r²SCAN+rVV10 gives mitrofanovite Pt3Te4 [R-3m] a heat capacity C$_v$ at 50 K of 70.7 J/(mol K), a heat capacity C$_v$ at 100 K of 131.6 J/(mol K), a heat capacity C$_v$ at 200 K of 161.7 J/(mol K), a heat capacity C$_v$ at 298 K of 168.7 J/(mol K), a heat capacity C$_v$ at 600 K of 172.9 J/(mol K) and a heat capacity C$_v$ at 1000 K of 174.3 J/(mol K).

r²SCAN+rVV10 predicts that amorphous Hf$_{0.85}$Lu$_{0.09}$Si$_{0.06}$O$_{0.782}$N$_{0.782}$ (remark: a learned potential made the glass) has a S$_{vib}$ at T = 300 K of 2.50 k_B per atom and an E$_{ZPE}$ of 69.0 meV atom⁻¹.

r²SCAN gives Ce$_3$Ru$_4$Al$_{12}$ [#194] an energy above the ground-state hull of 0.0 meV atom⁻¹, an E$_{coh}$ of 4.91 eV per atom, a density of states at the Fermi energy of 0.43 per eV per atom, a band-structure Sommerfeld coefficient γ$_{band}$ of 19.2 mJ/(mol K²) and a ρ$_{calc}$ of 5.89 g/cm^3.

r²SCAN predicts that CaNi2AsP [I4mm] has an energy above the ground-state hull of 29 meV atom⁻¹, an E$_{coh}$ of 4.35 eV per atom, a density of states at the Fermi energy of 0.44 per eV per atom, a band-structure Sommerfeld coefficient γ$_{band}$ of 5.15 mJ/(mol K²) and a ρ$_{calc}$ of 5.76 g/cm^3.

r²SCAN+rVV10 predicts that K2AuP [Cmcm] has a heat capacity C$_v$ at 50 K of 46.4 J/(mol K), a heat capacity C$_v$ at 100 K of 74.0 J/(mol K), a heat capacity C$_v$ at 200 K of 90.8 J/(mol K), a heat capacity C$_v$ at 298 K of 95.6 J/(mol K), a heat capacity C$_v$ at 600 K of 98.8 J/(mol K) and a heat capacity C$_v$ at 1000 K of 99.2 J/(mol K).

PBEsol+DMFT predicts that Mn$_2$Fe$_2$Co [#166] has a Sommerfeld coefficient γ of 30.100 mJ/(mol K²).

PBEsol+DMFT gives TaMnGaC [#187] a Sommerfeld coefficient γ of 18.988 mJ/(mol K²).

r²SCAN gives Y$_2$Ru$_5$B$_4$ [#69] an energy above the ground-state hull of 24 meV atom⁻¹, an E$_{coh}$ of 6.40 eV per atom, a density of states at the Fermi energy of 0.61 per eV per atom, a band-structure Sommerfeld coefficient γ$_{band}$ of 15.8 mJ/(mol K²) and a ρ$_{calc}$ of 8.04 g/cm^3.